Calculated properties

CaY2O4 (Cmcm) by DFT (r2SCAN) → lowest optical phonon frequency at Γ (imaginary shown as negative) 33.11 cm-1, mean electronic dielectric constant ε∞ 3.845, direction-averaged n(0) 1.961
Li2O (Fm-3m) by DFT (PBEsol) → lowest optical phonon frequency at Γ (imaginary shown as negative) 450.5 cm-1, direction-averaged lattice contribution to the thermal conductivity at 300 K 20.80 W/(m·K), directionally averaged lattice thermal conductivity at 300 K without isotope scattering 21.51 W/(m·K)
Ca2Pd3Au (R-3m) by DFT (PBEsol) → lowest optical phonon frequency at Γ (imaginary shown as negative) 57.18 cm-1
BeTe (P42/mnm), uniaxially strained by +1% along [110] by r2SCAN+D4 → lowest optical phonon frequency at Γ (imaginary shown as negative) 22.80 cm-1, mean electronic dielectric constant ε∞ 6.545, direction-averaged n(0) 2.558; vs experimental value: unstrained BeTe (F-43m): refractive index 2.65 (at 589 nm); unstrained BeTe (zinc blende, F-43m): electronic permittivity 7 (298 K, infrared reflection)
KYIn2I5Cl (P1) by HISS → lowest optical phonon frequency at Γ (imaginary shown as negative) 27.26 cm-1
Pd3Ag2AuO6 (P2/m) by DFT (r2SCAN) → lowest optical phonon frequency at Γ (imaginary shown as negative) 81.67 cm-1
H8NC3Cl (P21/c) by r2SCAN+D3(BJ)-ATM → lowest optical phonon frequency at Γ (imaginary shown as negative) 31.98 cm-1, mean electronic dielectric constant ε∞ 2.490, direction-averaged n(0) 1.578
Mn2B (I4/mcm) by MACE-MPA-0 (machine-learned potential) → lowest optical phonon frequency at Γ (imaginary shown as negative) 140.5 cm-1
PdPt2Te3Se3 (R3) by rVV10 → lowest optical phonon frequency at Γ (imaginary shown as negative) 82.09 cm-1
MnFe2 (Cmcm), -1.2% biaxial strain in the (100) plane by MEAM (force field) → lowest optical phonon frequency at Γ (imaginary shown as negative) 89.70 cm-1
Cu3AgCl4 (I-42m), -1.6% biaxial strain in the (001) plane by GFN1-xTB (tight binding) → lowest optical phonon frequency at Γ (imaginary shown as negative) 54.75 cm-1
ZnTiIrGa (F-43m) by DFT (PBEsol) → lowest optical phonon frequency at Γ (imaginary shown as negative) 119.5 cm-1, double refraction (ne − no) 0.000
BaLa2O2 (I4/mmm), using the BaY2O2 cell parameters by BLYP → lowest optical phonon frequency at Γ (imaginary shown as negative) 31.22 cm-1
CoMo3 (Immm), uniaxially strained by +1% along [001] by EAM (force field) → lowest optical phonon frequency at Γ (imaginary shown as negative) 135.3 cm-1
W4Rh (I4/m) by SevenNet-l3i5 (machine-learned potential) → lowest optical phonon frequency at Γ (imaginary shown as negative) 100.2 cm-1
Na2CuAs (Cmcm), uniaxially strained by +1% along [001] by DFT (PBEsol) → lowest optical phonon frequency at Γ (imaginary shown as negative) 90.55 cm-1